Calculated properties

compound; space group; method; remark; result
Ho4Zr3O12; P-1; r2SCAN; 4f levels left out; "E_hull 0.0 meV/atom; theoretical density 7.53 g/cm3"
Cs6BaF8; Fm-3m; r2SCAN; -; "E_hull 34 meV/atom; energy of cohesion 3.97 eV/atom; theoretical density 4.17 g/cm3"